DFT (r2SCAN) gives SrMg2Zn [P4/nmm] a 3d orbital population per Zn atom (occupied states) of 10 and an EF-referenced center of mass of the occupied Zn 3d partial DOS of -7.30 eV.
DFT (r2SCAN) predicts that Al4GeS4 [Pa-3] has a 3p orbital population per Al atom (occupied states) of 1.6, a 4s orbital population per Ge atom (occupied states) of 1.2, an occupied Ge 4s band center relative to the valence band maximum of -7.59 eV, a 4p orbital population per Ge atom (occupied states) of 3.3, an occupied Ge 4p band center relative to the valence band maximum of -1.14 eV and a 3p orbital population per S atom (occupied states) of 4.7.
DFT (r2SCAN) gives La2Mo3O12 [C2/c] a 2p orbital population per O atom (occupied states) of 4.7 and an occupied O 2p band center relative to the valence band maximum of -1.85 eV.
DFT (r2SCAN) gives LaCuAsP [Imm2] a 5d orbital population per La atom (occupied states) of 2.1, a 4f orbital population per La atom (occupied states) of 0.2, an EF-referenced center of mass of the occupied La 4f partial DOS of -1.93 eV, a 3d orbital population per Cu atom (occupied states) of 9.6, an EF-referenced center of mass of the occupied Cu 3d partial DOS of -3.80 eV and a 4s orbital population per As atom (occupied states) of 1.6.
r²SCAN+rVV10 predicts that C22H24N4O8 [P-1] has a 2p orbital population per N atom (occupied states) of 3.4 and an occupied N 2p band center relative to the valence band maximum of -6.30 eV.
DFT (r2SCAN) gives Na2Tl2MnO6 [C2/m] a 2p orbital population per O atom (occupied states) of 5.0 and an occupied O 2p band center relative to the valence band maximum of -2.11 eV.
r²SCAN+U gives NaTl2NpBr6 [P2_1/c] a 4p orbital population per Br atom (occupied states) of 5.4 and an occupied Br 4p band center relative to the valence band maximum of -2.36 eV.
DFT (r2SCAN) predicts that Rb2KRhF6 [I4/m] has a 2p orbital population per F atom (occupied states) of 5.7 and an occupied F 2p band center relative to the valence band maximum of -4.01 eV.
DFT (r2SCAN) predicts that TiCo4In [F-43m] has a 3d orbital population per Ti atom (occupied states) of 2.9, an EF-referenced center of mass of the occupied Ti 3d partial DOS of -2.16 eV, a 3d orbital population per Co atom (occupied states) of 7.7, an EF-referenced center of mass of the occupied Co 3d partial DOS of -2.88 eV, a 5s orbital population per In atom (occupied states) of 1.2 and an EF-referenced center of mass of the occupied In 5s partial DOS of -7.14 eV.
DFT (r2SCAN) gives Li2EuGeSe4 [I-42m] a 4p orbital population per Se atom (occupied states) of 4.7 and an occupied Se 4p band center relative to the valence band maximum of -3.51 eV.
DFT (r2SCAN) predicts that Sc5Fe2Cu [I4/mcm] has a 3d orbital population per Sc atom (occupied states) of 1.9, an EF-referenced center of mass of the occupied Sc 3d partial DOS of -1.49 eV, a 3d orbital population per Fe atom (occupied states) of 6.9, an EF-referenced center of mass of the occupied Fe 3d partial DOS of -2.36 eV, a 3d orbital population per Cu atom (occupied states) of 9.7 and an EF-referenced center of mass of the occupied Cu 3d partial DOS of -3.29 eV.
DFT (r2SCAN) gives VWCr [Cmcm] a 3d orbital population per V atom (occupied states) of 3.9, an EF-referenced center of mass of the occupied V 3d partial DOS of -1.70 eV, a 5d orbital population per W atom (occupied states) of 5.0, an EF-referenced center of mass of the occupied W 5d partial DOS of -2.64 eV, a 3d orbital population per Cr atom (occupied states) of 5.2 and an EF-referenced center of mass of the occupied Cr 3d partial DOS of -1.79 eV.
DFT (r2SCAN) predicts that Ti3NbC2As2 [P3m1] has a 3d orbital population per Ti atom (occupied states) of 2.8, an EF-referenced center of mass of the occupied Ti 3d partial DOS of -2.56 eV, a 4d orbital population per Nb atom (occupied states) of 4.1, a 2p orbital population per C atom (occupied states) of 3.4, an EF-referenced center of mass of the occupied C 2p partial DOS of -3.52 eV and a 4s orbital population per As atom (occupied states) of 1.6.
DFT (r2SCAN) predicts that La8CuGe5 [I-4] has a 4s orbital population per Ge atom (occupied states) of 1.4, an EF-referenced center of mass of the occupied Ge 4s partial DOS of -7.69 eV, a 4p orbital population per Ge atom (occupied states) of 3.0 and an EF-referenced center of mass of the occupied Ge 4p partial DOS of -1.51 eV.
r²SCAN+U gives Sr10Cu5WMo4O30 [C2/m] a 3d orbital population per Cu atom (occupied states) of 9.1, an occupied Cu 3d band center relative to the valence band maximum of -3.37 eV, a 5d orbital population per W atom (occupied states) of 3.0, an occupied W 5d band center relative to the valence band maximum of -4.52 eV, a 4d orbital population per Mo atom (occupied states) of 3.3 and an occupied Mo 4d band center relative to the valence band maximum of -4.53 eV.
DFT (r2SCAN) gives Sr3AlSn3 [C2/m] a 3p orbital population per Al atom (occupied states) of 2.3, an EF-referenced center of mass of the occupied Al 3p partial DOS of -3.35 eV, a 5s orbital population per Sn atom (occupied states) of 1.6, an EF-referenced center of mass of the occupied Sn 5s partial DOS of -7.41 eV, a 5p orbital population per Sn atom (occupied states) of 3.5 and an EF-referenced center of mass of the occupied Sn 5p partial DOS of -2.19 eV.
DFT (r2SCAN) gives La2Si4CN6 [Pnma] a 5d orbital population per La atom (occupied states) of 1.3, an occupied La 5d band center relative to the valence band maximum of -2.63 eV, a 4f orbital population per La atom (occupied states) of 0.2, an occupied La 4f band center relative to the valence band maximum of -1.65 eV, a 3p orbital population per Si atom (occupied states) of 1.3 and an occupied Si 3p band center relative to the valence band maximum of -4.56 eV.
r²SCAN+rVV10 gives C20H14F4I2N2O4 [P-1] a 2p orbital population per C atom (occupied states) of 2.6, an occupied C 2p band center relative to the valence band maximum of -5.41 eV, a 1s orbital population per H atom (occupied states) of 0.7, an occupied H 1s band center relative to the valence band maximum of -5.81 eV, a 2p orbital population per O atom (occupied states) of 4.4 and an occupied O 2p band center relative to the valence band maximum of -4.03 eV.
DFT (r2SCAN) gives La3Co7B2 [C2/m] a 5d orbital population per La atom (occupied states) of 2.6, an EF-referenced center of mass of the occupied La 5d partial DOS of -2.44 eV, a 4f orbital population per La atom (occupied states) of 0.3, an EF-referenced center of mass of the occupied La 4f partial DOS of -1.55 eV, a 3d orbital population per Co atom (occupied states) of 7.8 and an EF-referenced center of mass of the occupied Co 3d partial DOS of -1.97 eV.
DFT (r2SCAN) predicts that AgScSnSeS2 [Cmcm] has a 4d orbital population per Ag atom (occupied states) of 9.7, an occupied Ag 4d band center relative to the valence band maximum of -4.14 eV, a 3d orbital population per Sc atom (occupied states) of 1.6, a 5s orbital population per Sn atom (occupied states) of 1.8, an occupied Sn 5s band center relative to the valence band maximum of -6.10 eV and a 5p orbital population per Sn atom (occupied states) of 1.8.
DFT (r2SCAN) predicts that KBPO4F [Cc] has a 3p orbital population per K atom (occupied states) of 6.0, an occupied K 3p band center relative to the valence band maximum of -10.35 eV, a 2p orbital population per B atom (occupied states) of 1.0, an occupied B 2p band center relative to the valence band maximum of -6.38 eV, a 3p orbital population per P atom (occupied states) of 1.1 and an occupied P 3p band center relative to the valence band maximum of -5.21 eV.
DFT (r2SCAN) predicts that Ag2BAsS4 [Pmn2_1] has a 4d orbital population per Ag atom (occupied states) of 9.8, an occupied Ag 4d band center relative to the valence band maximum of -3.31 eV, a 2p orbital population per B atom (occupied states) of 2.3, a 4s orbital population per As atom (occupied states) of 1.8, an occupied As 4s band center relative to the valence band maximum of -10.75 eV and a 4p orbital population per As atom (occupied states) of 2.7.
DFT (r2SCAN) gives Ca2CuAu3Zn4 [P-4m2] a 3d orbital population per Cu atom (occupied states) of 9.8, an EF-referenced center of mass of the occupied Cu 3d partial DOS of -2.83 eV, a 5d orbital population per Au atom (occupied states) of 9.8, an EF-referenced center of mass of the occupied Au 5d partial DOS of -5.04 eV, a 3d orbital population per Zn atom (occupied states) of 10 and an EF-referenced center of mass of the occupied Zn 3d partial DOS of -7.56 eV.
r²SCAN+rVV10 predicts that In2HfF6 [C2/m] has a 2p orbital population per F atom (occupied states) of 5.5 and an occupied F 2p band center relative to the valence band maximum of -5.15 eV.
DFT (r2SCAN) gives SrSi7N10 [Pc] a 3p orbital population per Si atom (occupied states) of 1.1, an occupied Si 3p band center relative to the valence band maximum of -4.99 eV, a 2p orbital population per N atom (occupied states) of 4.6 and an occupied N 2p band center relative to the valence band maximum of -3.52 eV.
DFT (r2SCAN) predicts that La2O2(CO3) [C2/c] has a 2p orbital population per O atom (occupied states) of 4.7 and an occupied O 2p band center relative to the valence band maximum of -2.21 eV.
r²SCAN+rVV10 gives MgAu2F12 [P-4m2] a 5d orbital population per Au atom (occupied states) of 7.9, an occupied Au 5d band center relative to the valence band maximum of -5.29 eV, a 2p orbital population per F atom (occupied states) of 5.5 and an occupied F 2p band center relative to the valence band maximum of -2.51 eV.
r²SCAN+rVV10 predicts that Cs2RbCa2Cl7 [I4/mmm] has a 5p orbital population per Cs atom (occupied states) of 6.0, an occupied Cs 5p band center relative to the valence band maximum of -5.93 eV, a 4p orbital population per Rb atom (occupied states) of 6.0, an occupied Rb 4p band center relative to the valence band maximum of -8.68 eV, a 3p orbital population per Cl atom (occupied states) of 5.8 and an occupied Cl 3p band center relative to the valence band maximum of -0.91 eV.
r²SCAN+U+rVV10 predicts that CoC4O4·4H2O [C2/c] has a 2p orbital population per O atom (occupied states) of 4.9 and an occupied O 2p band center relative to the valence band maximum of -4.98 eV.
r²SCAN+rVV10 predicts that Sr2CaSnSe4 [P2/m] has a 5s orbital population per Sn atom (occupied states) of 1.9, an occupied Sn 5s band center relative to the valence band maximum of -5.24 eV, a 5p orbital population per Sn atom (occupied states) of 1.7, a 4p orbital population per Se atom (occupied states) of 5.2 and an occupied Se 4p band center relative to the valence band maximum of -2.18 eV.
DFT (r2SCAN) gives Na4Ag2SbP [Amm2] a 3p orbital population per P atom (occupied states) of 4.5 and an occupied P 3p band center relative to the valence band maximum of -1.51 eV.
r²SCAN+rVV10 gives La4AuO4I3 [Amm2] a 2p orbital population per O atom (occupied states) of 4.7, an occupied O 2p band center relative to the valence band maximum of -2.36 eV, a 5p orbital population per I atom (occupied states) of 5.3 and an occupied I 5p band center relative to the valence band maximum of -1.61 eV.